compound, symmetry, functional, largest altermagnetic splitting between spin-up and spin-down bands [eV], average altermagnetic spin splitting [eV], energy of the lowest non-altermagnetic order relative to the lowest altermagnetic order [meV per magnetic atom]
Fe2VO5, Cc, r2SCAN+U, 0.20, 0.026, 29.1
WFeMnSr₂Ba₂SbO₁₂, P4₂, r2SCAN meta-GGA, 0.57, 0.163, 10.1